According to r²SCAN, Ru10Nb3Zr3B4 [Amm2] has a unit-cell volume of 547.2 Å³, a number of atoms in the cell of 40 and a volume per atom of 13.68 Å³.
According to GGA-PBEsol, wolframite-type WMgO4 [P2/c] has a volume of the unit cell (Z = 2) of 131.4 Å³.
At the B3PW91 level, TiMnCoGe [F-43m] shows a volume of the conventional unit cell (Z = 4) of 191.3 Å³ and a volume per atom of 11.96 Å³.
According to rVV10, Cd3HgO4 [P2/m] has a volume of the unit cell of 112.3 Å³ and a number of atoms in the cell of 8.